With r2SCAN+rVV10, we obtain for the R-3m MgAl<sub>2</sub>Se<sub>4</sub>(0001)/F-43m GaAs(111)A interface, lattice match 2 a work of interfacial separation of 0.341 J/m2, a shortest film–substrate distance of 3.10 angstrom and an interfacial dipole of -0.580 eV.
With r2SCAN+rVV10, we obtain for the I-42m Cu<sub>2</sub>ZnGeSe<sub>4</sub>(001)/I4/mcm AgAuF<sub>4</sub>(100) interface a work of interfacial separation of 0.47 J/m2, a shortest film–substrate distance of 2.09 angstrom and an interfacial dipole of -1.47 eV.
With r2SCAN+rVV10, we obtain for an AgMg(110) coating on B-terminated W<sub>2</sub>B(001) a work of separation (WoS) of 2.59 J/m2, an adhesion work (no more than twice the surface energy of the metal) of 2.18 J/m2, an equilibrium contact angle of 0 degrees and an interface distance d<sub>int</sub> of 1.65 angstrom.
With r2SCAN+rVV10, we obtain for the I4/mmm Bi<sub>2</sub>O<sub>2</sub>Te(103)/P6<sub>3</sub>/mmc Li<sub>3</sub>As(10-10) interface a work of interfacial separation of 0.86 J/m2 and a shortest film–substrate distance of 1.82 angstrom.
With r2SCAN+rVV10, we obtain for the P6<sub>3</sub>/mmc Li<sub>3</sub>As(10-10)/P6<sub>3</sub>/mmc BN(0001) interface, lattice match 2 a work of interfacial separation of 0.275 J/m2, a shortest film–substrate distance of 2.38 angstrom and an interfacial dipole of 0.345 eV.
Calculations on the F-43m BAs(110)/F-43m SiGe(110) interface with r2SCAN+rVV10 yield a work of interfacial separation of 2.00 J/m2, a shortest film–substrate distance of 2.02 angstrom and an interfacial dipole of 0.60 eV.
Calculations on the Aem2 Bi<sub>2</sub>TeO<sub>5</sub>(100)/F-43m BeTe(110) interface with r2SCAN+rVV10 yield a work of interfacial separation of 0.70 J/m2, a shortest film–substrate distance of 1.56 angstrom and an interfacial dipole of -1.65 eV.
Calculations on the F-43m GaAs(110)/Pmc2<sub>1</sub> AlGaN<sub>2</sub>(100) [wurtzite (11-20)] interface with r2SCAN+rVV10 yield a work of interfacial separation of 1.16 J/m2, a shortest film–substrate distance of 1.93 angstrom and an interfacial dipole of 0.05 eV.
Calculations on Fm-3m HfN(100) on I4/mmm Th2N2Te(101) with r2SCAN+rVV10 (remark: this method failed a lab check: work of separation) yield a work of interfacial separation of 0.92 J/m2.
With r2SCAN+rVV10, we obtain for Im-3m Ta(110) on I41/a BaAu2O4(110), fit 3 (remark: this method failed a lab check: work of separation) a work of interfacial separation of 6.09 J/m2.
Calculations on the R-3m CuAlO<sub>2</sub>(01-12)/Fm-3m BaSe(100) interface with r2SCAN+rVV10 yield a work of interfacial separation of 0.56 J/m2, a shortest film–substrate distance of 2.71 angstrom and an interfacial dipole of 0.51 eV.
Calculations on I4/mcm CuAl2(101) on P63/m Si3N4(10-10) with r2SCAN+rVV10 (remark: this method failed a lab check: work of separation) yield a work of interfacial separation of 2.40 J/m2.
With r2SCAN+rVV10, we obtain for P63mc ZnO(0001)B on P-3m1 SnS2(0001), fit 2 a work of interfacial separation of 0.618 J/m2, a shortest film–substrate distance of 2.26 angstrom and an interfacial dipole of -0.424 eV.
Calculations on a Pd(111) coating on HfSiO<sub>4</sub>(100) with r2SCAN+rVV10 (remark: this method failed a lab check: a work of adhesion's change between two substrates) yield a work of separation (WoS) of 1.01 J/m2, an adhesion work (no more than twice the surface energy of the metal) of 1.01 J/m2 and an equilibrium contact angle of 118 degrees.
With r2SCAN+rVV10, we obtain for the Cmce CoGe<sub>2</sub>(110)/P6<sub>3</sub>/mmc Hf<sub>2</sub>S(0001) interface a work of interfacial separation of 4.09 J/m2, a shortest film–substrate distance of 2.34 angstrom and a contact potential difference of 0.01 eV.
With r2SCAN+rVV10, we obtain for I-42d MgGeP2(110) on P4/nmm LaSF(001), fit 2 a work of interfacial separation of 0.774 J/m2, a shortest film–substrate distance of 2.42 angstrom and an interfacial dipole of 0.381 eV.